DFT results

crystal, space group, method, remark, magnetic moment [μB/formula unit]
L21 Ni2NbAl, -, r2SCAN, -, 0.00
KTbS2, R-3m, HSE06, other calculations of this phase find no net moment, 6.0